Simulation summary

MACE-MPA-0 (machine-learned potential) run on TiScP2 (space group R-3m, #166) finished: volume of the conventional unit cell (hexagonal axes, Z = 3) = 200.4 Å³
PET-OMat-S (machine-learned potential) run on ZrTaSi (space group I4/mmm) finished: volume of the conventional unit cell (12 atoms) = 219.3 Å³, volume per atom = 18.28 Å³
MACE-MPA-0 (machine-learned potential) run on NbRuSr2O6 (space group C2/m, #12) finished: volume of the conventional unit cell (Z = 2) = 261.3 Å³
DFT (r2SCAN) run on YbMg2As2 (space group P-3m1) finished: volume of the conventional unit cell (5 atoms) = 113.8 Å³
DFT (r2SCAN) run on Ru2GaV (space group P4/mmm, #123) finished: volume of the conventional unit cell (Z = 1) = 53.40 Å³
PET-OMAD-S (machine-learned potential) run on BaIn6Al2 (space group P4/mmm) finished: volume of the conventional unit cell = 232.8 Å³, number of formula units Z = 1
DFT (PBEsol) run on InAsS3Se (space group P1, #1) finished: volume of the conventional unit cell (6 atoms) = 155.0 Å³, volume per atom = 25.83 Å³
PBE+U run on AlFe3O6 (space group R32, #155) finished: volume of the conventional unit cell (hexagonal axes) = 602.4 Å³, number of atoms in the cell = 60
hybrid DFT (HSE06) run on Pt5Y (space group F-43m, #216) finished: volume of the conventional unit cell = 414.3 Å³, number of atoms in the cell = 24
rSCAN run on ordered BeSiAs0.5P1.5 (space group Pm, #6) finished: volume of the conventional unit cell (8 atoms) = 137.3 Å³, volume per atom = 17.17 Å³
DFT (LDA) run on Tl5Sb4Bi (space group Cm, #8) finished: volume of the conventional unit cell = 729.8 Å³, number of formula units Z = 2, volume per atom = 36.49 Å³
r2SCAN-L run on Ti2Hf2O (space group P-3m1, #164) finished: volume of the conventional unit cell = 82.05 Å³, number of atoms in the cell = 5
r2SCAN+rVV10 run on ZrPbS3 (space group Pnma, #62) finished: volume of the conventional unit cell (20 atoms) = 463.8 Å³
AM05 run on otavite (CdCO3) (space group R-3c) finished: volume of the conventional unit cell (hexagonal axes) = 346.8 Å³, number of atoms in the cell = 30, volume per atom = 11.56 Å³
revTPSS run on SiSn (space group R-3m, #166) finished: volume of the conventional unit cell (hexagonal axes) = 321.7 Å³, number of formula units Z = 6
MS2 run on RhMo3 (space group Fm-3m, #225) finished: volume of the conventional unit cell (Z = 4) = 242.6 Å³
r2SCAN+D4 run on Bi8Te3 (space group R-3m, #166) finished: volume of the conventional unit cell (hexagonal axes) = 1170 Å³, number of formula units Z = 3
DFT (r2SCAN) run on U4Hf5P10 (space group C2/m) finished: volume of the conventional unit cell = 790.4 Å³, number of atoms in the cell = 38
r2SCAN+rVV10 run on PtSn3S7Te (space group R3m, #160) finished: volume of the conventional unit cell (hexagonal axes) = 861.0 Å³, number of formula units Z = 3, volume per atom = 23.92 Å³
DFT (r2SCAN) run on Al6CuCo3 (space group P3m1, #156) finished: volume of the conventional unit cell (Z = 1) = 135.9 Å³, volume per atom = 13.59 Å³
DFT (PBE) run on α-germanium telluride finished: volume of the conventional unit cell (hexagonal axes) = 168.8 Å³, number of atoms in the cell = 6
HSE12s run on GaCu2Ca2 (space group C2/m, #12) finished: volume of the conventional unit cell = 216.2 Å³, number of atoms in the cell = 10
DFT (PBEsol) run on ordered InP0.75Sb0.25 (space group Cm, #8) finished: volume of the conventional unit cell (16 atoms) = 439.8 Å³
r2SCAN+rVV10 run on orthorhombic Y2TiO5 (space group Pnma) finished: volume of the conventional unit cell = 425.0 Å³, number of formula units Z = 4
HISS run on WTi2 (space group I4/mmm, #139) finished: volume of the conventional unit cell = 100.0 Å³, number of formula units Z = 2, volume per atom = 16.67 Å³
DFT (PBE) run on IrErGe (space group Pnma, #62) finished: volume of the conventional unit cell = 222.6 Å³, number of formula units Z = 4
PET-OMat-S (machine-learned potential) run on Cd6Mo (space group Fm-3m, #225) finished: volume of the conventional unit cell = 619.2 Å³, number of formula units Z = 4
DFT (r2SCAN) run on Sc2NiSi (space group Amm2) finished: volume of the conventional unit cell (Z = 2) = 139.6 Å³
DFT (PBEsol) run on GaBNSb (space group Cm) finished: volume of the conventional unit cell = 119.5 Å³, number of formula units Z = 2
r2SCAN+rVV10 run on GaInSe2 (space group R3m, #160) finished: volume of the conventional unit cell (hexagonal axes) = 322.4 Å³, number of formula units Z = 3
rev-vdW-DF2 run on Au2ZnSiTe4 (space group I-42m) finished: volume of the conventional unit cell = 487.6 Å³, number of atoms in the cell = 16, volume per atom = 30.47 Å³
DFT (r2SCAN) run on Ni3AlSi (space group C2/m) finished: volume of the conventional unit cell (20 atoms) = 221.2 Å³, volume per atom = 11.06 Å³